Reported measurements

Researchers measured Zn2GeO4 (R-3, hexagonal axes, Z = 18) and found that its conventional cell volume is 1660 Å³.
When Mn2B (tetragonal, I4/mcm, 12 atoms per cell) is measured, the conventional cell volume is 111.6 Å³.